| compound | symmetry | functional | remark | result |
|---|---|---|---|---|
| BeWO4 | F-43m | HSE06 | - | cell volume (24 atoms) 473.8 Å³; volume per atom 19.74 Å³ |
| Cd4HgSe2Te3 | Imm2 | PBEsol | - | cell volume 634.0 Å³; number of formula units Z 2; volume per atom 31.70 Å³ |
| ZrPo | P63/mmc | PET-MAD-S 1.6 (machine-learned potential) | - | volume of the unit cell (Z = 2) 103.6 Å³; volume per atom 25.90 Å³ |
| FePt3Cu4 | P-1 | PET-OMat-S (machine-learned potential) | - | unit cell volume 108.0 Å³; number of atoms in the cell 8 |
| Ni2V2O7 | P2_1/c | r²SCAN+U | - | unit cell volume (44 atoms) 499.8 Å³ |
| AuCuSn2 | P-3m1 | PBEsol | - | unit-cell volume 81.14 Å³; number of formula units Z 1 |
| Sc3InB4 | P-6m2 | r2SCAN | - | cell volume 105.7 Å³; number of formula units Z 1 |
| Sc2ZrIn | P4/mmm | PET-OMAD-S (machine-learned potential) | doubtful: it relaxed to a cell whose proportions differ from the given one's by over 8% | unit cell volume (4 atoms) 88.98 Å³ |
| ScGaN2 | Pmc2_1 | MACE-MPA-0 (machine-learned potential) | - | conventional cell volume 104.9 Å³; number of formula units Z 2; volume per atom 13.11 Å³ |
| Rb2K2ZnP2 | R-3m | LAK | - | conventional cell volume (hexagonal axes, Z = 3) 764.2 Å³ |
| LaNbO4 | P-4m2 | SevenNet-0 (machine-learned potential) | - | cell volume V 75.50 Å³; number of formula units Z 1 |
| Ni2SnSb | P-6m2 | r2SCAN | - | unit cell volume 68.04 Å³; number of atoms in the cell 4 |